We ran DFT-r2SCAN on AuHfNZr (space group Cmcm, #63) and found that its ρ × λ (worst axis) is 41.1 ×10⁻¹⁶ Ω m².
We ran DFT-r2SCAN on Ga2InLa2 (space group Cmmm, #65) and found that its ρ × λ (worst axis) is 33.2 ×10⁻¹⁶ Ω m².
When AlPdSi2Sr (space group I-4m2, #119) is calculated with DFT-r2SCAN, the ρ × λ (worst axis) is 25.6 ×10⁻¹⁶ Ω m².
When Mg17Zn11Al (space group Cm) is calculated with DFT-r2SCAN, the ρ × λ (worst axis) is 18.8 ×10⁻¹⁶ Ω m².
When Cu3RhY4 (space group Pmm2, #25) is calculated with DFT-r2SCAN, the ρ × λ (worst axis) is 44.2 ×10⁻¹⁶ Ω m².
When FeMg3Sc4 (space group P4/mmm, #123) is calculated with DFT-r2SCAN, the ρ × λ (worst axis) is 112 ×10⁻¹⁶ Ω m².
When IrRuSi2 (space group Cm, #8) is calculated with DFT-r2SCAN, the ρ × λ (worst axis) is 31.1 ×10⁻¹⁶ Ω m².
When BaRh6Ga12 (space group R-3m) is calculated with DFT-r2SCAN, the ρ × λ (worst axis) is 29.1 ×10⁻¹⁶ Ω m².
When AuGaLa4 (space group P21/m, #11) is calculated with DFT-r2SCAN, the ρ × λ (worst axis) is 36.0 ×10⁻¹⁶ Ω m² and the charge-current spin polarization Pj is 0.0 %.
We ran r2SCAN+rVV10 on O2Te4V3 (space group C2/m, #12) and found that its ρ × λ (worst axis) is 181 ×10⁻¹⁶ Ω m² and its charge-current spin polarization Pj is -73 %.
When Fe5Mn2 (space group P-1, #2) is calculated with DFT-r2SCAN, the ρ × λ (worst axis) is 17.0 ×10⁻¹⁶ Ω m² and the charge-current spin polarization Pj is 59 %.
We ran DFT-r2SCAN on CaGe3Ni (space group I4mm, #107) and found that its ρ × λ (worst axis) is 18.2 ×10⁻¹⁶ Ω m².